PET-MAD-S 1.6 (machine-learned potential) gives CdY (space group #166) a volume of the conventional unit cell (hexagonal axes) of 156.6 Å³ and a number of formula units Z of 3.
PET-OMat-S (machine-learned potential) gives GdNaSe2 (space group #166) a volume of the conventional unit cell (hexagonal axes, 12 atoms) of 319.2 Å³.
DFT-PBEsol gives Ga2La (space group #191) a volume of the conventional unit cell of 69.25 Å³, a number of formula units Z of 1 and a volume per atom of 23.08 Å³.
r²SCAN+rVV10 predicts that C12H19Ga (space group #2) has a volume of the conventional unit cell of 554.2 Å³ and a number of atoms in the cell of 64.
DFT-PBE predicts that Ti2ZrPb3O9 (space group #6) has a volume of the conventional unit cell of 207.7 Å³ and a number of formula units Z of 1.
DFT-r2SCAN gives Y2Cu2GaGe (space group P-6m2) a volume of the conventional unit cell of 114.6 Å³ and a number of atoms in the cell of 6.
HSEsol predicts that CuW2Ta3 (space group #123) has a volume of the conventional unit cell of 95.78 Å³ and a number of atoms in the cell of 6.
DFT-PBEsol gives SnZrCa2O6 (space group #25) a volume of the conventional unit cell of 136.3 Å³ and a number of formula units Z of 1.
DFT-r2SCAN gives Al4CuW (space group #139) a volume of the conventional unit cell (12 atoms) of 211.2 Å³ and a volume per atom of 17.60 Å³.
DFT-PBEsol gives GeSi2 (space group #164) a volume of the conventional unit cell of 125.2 Å³ and a number of atoms in the cell of 6.
DFT-r2SCAN predicts that Ca2Ge2F (space group C2/m) has a volume of the conventional unit cell of 422.2 Å³ and a number of atoms in the cell of 20.
DFT-PBEsol gives MoTaB4 (space group #47) a volume of the conventional unit cell of 53.12 Å³, a number of formula units Z of 1 and a volume per atom of 8.853 Å³.
r²SCAN+rVV10 gives Zn2Ca5Sr2As2Se6 (space group #156) a volume of the conventional unit cell of 436.2 Å³, a number of atoms in the cell of 17 and a volume per atom of 25.66 Å³.
DFT-r2SCAN gives Ag2Mg3 (space group #166) a volume of the conventional unit cell (hexagonal axes, Z = 6) of 559.8 Å³.
DFT-r2SCAN predicts that Hf2MgCaN4 (space group #166) has a volume of the conventional unit cell (hexagonal axes) of 290.2 Å³, a number of formula units Z of 3 and a volume per atom of 12.09 Å³.
HSE06+D3 predicts that rhombohedral Bi (space group R-3m) has a volume of the conventional unit cell (hexagonal axes, 6 atoms) of 198.2 Å³.
DFT-r2SCAN predicts that VTaO5 (space group #6) has a volume of the conventional unit cell of 86.66 Å³ and a number of formula units Z of 1.
B3LYP gives HfSn2O4 (space group #135) a volume of the conventional unit cell (28 atoms) of 506.2 Å³.
DFT-r2SCAN predicts that Sn4Pt3MgLa2 (space group #115) has a volume of the conventional unit cell of 232.3 Å³ and a number of formula units Z of 1.
DFT-PBE predicts that Co2RuNb (space group #123) has a volume of the conventional unit cell of 51.75 Å³, a number of atoms in the cell of 4 and a volume per atom of 12.94 Å³.
vdW-DF3-opt2 predicts that AlInScHf (space group #139) has a volume of the conventional unit cell of 319.7 Å³, a number of formula units Z of 4 and a volume per atom of 19.98 Å³.
r²SCAN+U gives TcPaFeO6 (space group #163) a volume of the conventional unit cell (18 atoms) of 215.6 Å³ and a volume per atom of 11.98 Å³.
rev-vdW-DF2 gives TiNa2OBr4 (space group #44) a volume of the conventional unit cell (Z = 2) of 420.6 Å³ and a volume per atom of 26.29 Å³.
DFT-PBEsol predicts that Hf3Li2N4 (space group #166) has a volume of the conventional unit cell (hexagonal axes, Z = 3) of 283.2 Å³.